At the r²SCAN+rVV10 with HSE06 band edges level, GeAsSe(001) on a rhombohedral Ga2O3(01-12) substrate shows a valence offset (film less substrate) of 1.15 eV and a conduction offset (film less substrate) of -1.21 eV.
At the r²SCAN+rVV10 level, the (100) surface of MgTe (space group F-43m) shows a surface energy of 0.6 J/m2.